compound  symmetry  theory  result
FeIn3Ti2O10  P21  r²SCAN+U  cell volume V (Z = 2) 365.8 Å³; volume per atom 11.43 Å³
LiAuIn2Te4  #82  DFT-r2SCAN  cell volume V (16 atoms) 532.0 Å³